We ran r2SCAN on ordered Zn0.4Cd0.6S0.6Te0.4 [R3m] and found that its ρ is 5.109 g/cm^3, its average distance from each atom to its closest neighbor is 2.510 Å, its lattice parameter along the a axis is 4.210 Å, its cell length c is 52.05 Å and its average Zn-site bond length (4 nearest neighbors) is 2.541 Å.
When Nd2Ti3O8I2 [Pbcn] is calculated with r2SCAN+rVV10, the ρ is 5.51 g/cm^3 and the E_compound − E_competing phases is 87 meV/atom.
When Co3Pd7 [C2/m] is calculated with r2SCAN, the ρ is 10.87 g/cm^3, the E_compound − E_competing phases is 32 meV/atom, the atomisation energy per atom is 4.28 eV per atom and the Fermi-level density of states is 0.66 per eV per atom.
When Nb12GaSn3 [Pmmm] is calculated with r2SCAN, the ρ is 8.74 g/cm^3, the E_compound − E_competing phases is 19 meV/atom, the atomisation energy per atom is 5.81 eV per atom and the Fermi-level density of states is 1.49 per eV per atom.
We ran r2SCAN+rVV10 on amorphous Sn73Ga27 oxide (remark: a learned potential made the glass) and found that its mass density is 6.312 g/cm^3, its modulus of elasticity is 131.549 GPa, its average cation coordination is 5.620, its average bond length d_avg is 2.032 Å and its per-atom formation energy is -1.803 eV per atom.
We ran r2SCAN+U on Fe2HfO5 [P-1] and found that its ρ is 6.33 g/cm^3.
We ran r2SCAN on Rb2BaTa2O7 [I4/mmm] and found that its ρ is 7.03 g/cm^3, its E_compound − E_competing phases is -43 meV/atom and its atomisation energy per atom is 6.25 eV per atom.
We ran r2SCAN+rVV10 on Cu2GeTeS2 [Cc] and found that its ρ is 5.26 g/cm^3, its E_compound − E_competing phases is 63 meV/atom and its atomisation energy per atom is 3.76 eV per atom.
We ran r2SCAN+U on CdMnO2 [R-3m] and found that its ρ is 6.89 g/cm^3 and its E_compound − E_competing phases is 17 meV/atom.
We ran r2SCAN on In [Cmcm] and found that its ρ is 7.15 g/cm^3. As measured, In (A6, I4/mmm) has a density of 7.31 g/cm³ (298 K).
When Rb12Au6O [R-3] is calculated with r2SCAN+rVV10, the ρ is 4.50 g/cm^3, the E_compound − E_competing phases is 68 meV/atom, the atomisation energy per atom is 2.15 eV per atom and the Fermi-level density of states is 0.67 per eV per atom.
We ran r2SCAN on Sc7Ti4N12 [P-1] and found that its ρ is 4.42 g/cm^3, its atomisation energy per atom is 6.52 eV per atom and its Fermi-level density of states is 0.134 per eV per atom.
When CsCu3TiSe4 [P21/m] is calculated with r2SCAN, the ρ is 5.07 g/cm^3, the E_compound − E_competing phases is -15 meV/atom and the atomisation energy per atom is 3.90 eV per atom.
We ran r2SCAN+rVV10 on CuPd2F11 [Ibam] (remark: elastically unstable) and found that its ρ is 3.85 g/cm^3.
We ran r2SCAN+rVV10 on LiHg2GaTe4 [I-4] and found that its ρ is 6.45 g/cm^3, its E_compound − E_competing phases is 4 meV/atom and its atomisation energy per atom is 2.44 eV per atom.
When InAlN2 [Pmc21] is calculated with r2SCAN+rVV10, the ρ is 5.56 g/cm^3, the E_compound − E_competing phases is 36 meV/atom and the atomisation energy per atom is 4.87 eV per atom.
We ran r2SCAN on Al4Si [R-3m] and found that its ρ is 2.93 g/cm^3, its E_compound − E_competing phases is 128 meV/atom, its atomisation energy per atom is 3.69 eV per atom and its Fermi-level density of states is 0.37 per eV per atom.
When Lu2NiO5 [Immm] is calculated with r2SCAN+U, the ρ is 7.51 g/cm^3, the E_compound − E_competing phases is 219 meV/atom and the Fermi-level density of states is 0.26 per eV per atom.
We ran a learned potential on amorphous Ge–Si–Se (13 at.% Ge, 12 at.% Si and 75 at.% Se) and found that its mass density is 3.585 g/cm^3, its atomic number density is 29.967 atoms/nm³ and its mean coordination number is 2.504.
We ran r2SCAN on chalcopyrite Ga0.5Al0.5As and found that its ρ is 4.48 g/cm^3, its E_compound − E_competing phases is 4 meV/atom and its atomisation energy per atom is 3.58 eV per atom.
We ran r2SCAN on Ga4P3N [Cm] and found that its ρ is 4.488 g/cm^3, its average distance from each atom to its closest neighbor is 2.168 Å, its lattice parameter along the a axis is 13.70 Å, its b lattice parameter is 3.693 Å, its cell length c is 6.375 Å and its β (conventional cell) is 117.7 deg.
We ran r2SCAN+U on Fe2GeO5 [P-1] and found that its ρ is 4.95 g/cm^3 and its E_compound − E_competing phases is 28 meV/atom.
When HoPtIn [P-62m] is calculated with PBEsol, the ρ is 12.63 g/cm^3, the E_compound − E_competing phases is -69 meV/atom and the Fermi-level density of states is 0.79 per eV per atom.
We ran r2SCAN on As2O3 [Pccn] and found that its ρ is 4.05 g/cm^3, its E_compound − E_competing phases is 56 meV/atom and its atomisation energy per atom is 4.06 eV per atom. In the lab, As2O3 (phase not stated) shows a density of 3.873 g/cm³ (273 K) and a cohesive energy of 4.16 eV per atom (heats of formation).
When diamond-cubic Ge is calculated with r2SCAN, the ρ is 5.28 g/cm^3, the E_compound − E_competing phases is 1 meV/atom and the atomisation energy per atom is 3.88 eV per atom. When it is measured, the density is 5.32 g/cm³ (α) and the cohesive energy is 3.85 eV per atom (experimental).
We ran r2SCAN on amorphous Zr–Ta–B (60 at.% Zr, 14 at.% Ta and 26 at.% B) (remark: a learned potential made the glass) and found that its mass density is 7.60 g/cm^3.
When Rh2PtGa [P4/mmm] is calculated with r2SCAN, the ρ is 13.79 g/cm^3, the average distance from each atom to its closest neighbor is 2.698 Å, the lattice parameter along the a axis is 3.899 Å, the cell length c is 3.729 Å and the average Ga-site bond length (12 nearest neighbors) is 2.717 Å.
When Na2Ca2N [R-3m] is calculated with r2SCAN, the ρ is 1.61 g/cm^3, the E_compound − E_competing phases is 11 meV/atom, the atomisation energy per atom is 2.75 eV per atom and the Fermi-level density of states is 0.34 per eV per atom.
When amorphous Ta52Ga26Bi22 oxide is calculated with r2SCAN+rVV10 (remark: a learned potential made the glass), the mass density is 7.34 g/cm^3.
When Zn3ScN3 [R3m] is calculated with r2SCAN, the ρ is 5.90 g/cm^3, the E_compound − E_competing phases is -7 meV/atom and the atomisation energy per atom is 3.91 eV per atom.
We ran r2SCAN+rVV10 on SnTa4WO14 [Cc] (treated as non-magnetic) and found that its ρ is 8.41 g/cm^3.
When CaPt5Si2 [Immm] is calculated with r2SCAN, the ρ is 13.44 g/cm^3, the E_compound − E_competing phases is 49 meV/atom, the atomisation energy per atom is 5.85 eV per atom and the Fermi-level density of states is 0.31 per eV per atom.